Computed values

Ba2ZrFeO6 (No. 225) | HSE06 hybrid DFT | conventional cell volume (40 atoms): 535.8 Å³
RbVOBr3Cl (No. 1) | HSE06 hybrid DFT | conventional cell volume (Z = 1): 223.2 Å³
CsHgBr3 (Pm-3m) | PET-OMAD-S (machine-learned potential) | conventional cell volume (5 atoms): 169.3 Å³ | volume per atom: 33.86 Å³
PtPdSi (No. 38) | PET-OMAD-S (machine-learned potential) | conventional cell volume: 253.3 Å³ | number of formula units Z: 6
ZrCoNi6 (No. 123) | DFT (PBEsol) | conventional cell volume: 92.38 Å³ | number of formula units Z: 1
CuTh2Te6 (No. 6) | r²SCAN+rVV10 | conventional cell volume: 286.2 Å³ | number of atoms in the cell: 9
Bi4As2S3 (No. 166) | r²SCAN+rVV10 | conventional cell volume (hexagonal axes): 755.5 Å³ | number of formula units Z: 3 | volume per atom: 27.98 Å³
Si2HBr (No. 156) | optB86b-vdW | conventional cell volume (4 atoms): 87.12 Å³ | volume per atom: 21.78 Å³
Sc4NbP5 (No. 71) | DFT (PBEsol) | conventional cell volume: 349.0 Å³ | number of atoms in the cell: 20
pyrite-type RuO2 | mBEEF | conventional cell volume: 113.0 Å³ | number of atoms in the cell: 12
Fr2AgSbBr2Cl4 (No. 139) | r²SCAN+D4 | conventional cell volume (20 atoms): 645.8 Å³
Y2FeSnO7 (No. 12) | r²SCAN+U | conventional cell volume: 532.4 Å³ | number of formula units Z: 4